First-principles data

tetragonal La2RhPdAs2O2 (P-4m2) was studied in r2SCAN meta-GGA, where its average atomic basin volume of lanthanum from Bader analysis equals 19.8 Å³, its average atomic basin volume of rhodium from Bader analysis equals 18.9 Å³, its average atomic basin volume of palladium from Bader analysis equals 18.4 Å³, its average atomic basin volume of arsenic from Bader analysis equals 22.2 Å³ and its average atomic basin volume of oxygen from Bader analysis equals 13.7 Å³.

hexagonal TaVB4 (P6/mmm) was studied in PET-MAD-S 1.6 (machine-learned potential), where its ΔH_f equals -0.7 eV atom⁻¹.

Within r2SCAN meta-GGA, orthorhombic TaAg2 (Cmcm) is found to have an electron-phonon coupling constant λ of 0.465 and a 300 K electron mean free path of 4.242 nm.

triclinic CsHg2MnCl8 (P-1) was studied in HSE06 hybrid DFT, where its calculated band gap equals 2.5 eV.

Within r2SCAN meta-GGA, tetragonal Mg2Rh5GaB2 (P4/mbm) (remark: metallic, and in good metals electrons carry most of the heat) is found to have a B/G of 2.00, a v_l of 6.23 km/s, a S-wave velocity V_S of 3.41 km/s, a mean sound velocity v_m of 3.80 km/s, a T_D of 486 K and a glass limit of κ_lat of 1.3 W/m-K.

triclinic C10H6Cl2N2S2 (P-1) (at 1 GPa) was studied in r2SCAN+rVV10, where its hole eff. mass (directional harmonic avg.) equals 4.537 m₀.

Within DFT (PBEsol), CrB-type CaSi (uniaxial [100] strain of -3%) is found to have a frequency of the lowest Γ-point optical mode (negative values denote imaginary frequencies) of 160.2 cm^-1, an electron-phonon coupling constant λ of 0.259 and a 300 K electron mean free path of 9.322 nm.

tetragonal Zn8Si (I4/mmm) was studied in r2SCAN meta-GGA (remark: elastically unstable), where its elastic tensor component C11 equals 103 GPa, its elastic tensor component C12 equals 112 GPa, its elastic tensor component C13 equals 54.8 GPa, its elastic tensor component C33 equals 159 GPa, its elastic tensor component C44 equals -2.2 GPa and its elastic tensor component C66 equals 49.6 GPa.

The Ba 3d XPS peak of tetragonal Ba3Lu2O6 (I4/mmm) (reference: barium, in space group 229) was studied in r2SCAN meta-GGA, where its binding energy below the valence band edge equals 778.49 eV, its XPS chemical shift equals -2.01 eV, its core-level binding energy shift due to initial-state effects equals -3.77 eV and its core-level shift due to final-state effects equals 1.77 eV.

orthorhombic ordered SnTe0.5Se1.5 (Pmn21) was studied in r2SCAN+rVV10, where its interband threshold energy E_ib equals 0.51 eV, its total solar absorptance of an opaque surface equals 64 %, its luminous transmittance T_lum for a 10 nm thin film equals 40 %, its spectral extent of optical hyperbolicity equals 0.00 eV and its mean ε2 over 800–2500 nm (interband only, no Drude term) equals 2.6.

Al replacing Ti in cubic ordered BaZr0.5Ti0.5O3 (Fm-3m) was studied in r2SCAN with HSE06 band edges, where its no. of unpaired e⁻ (charge +1) equals 0.00, its no. of unpaired e⁻ (charge 0) equals 1 and its no. of unpaired e⁻ (charge -1) equals 0.00.

Sr2Pd4AgSn3 (P-4m2) was studied in r2SCAN meta-GGA, where its Poisson ratio (ν) equals 0.42, its mass density equals 7.74 g cm⁻³ and its hydrostatic bulk modulus equals 79.9 GPa.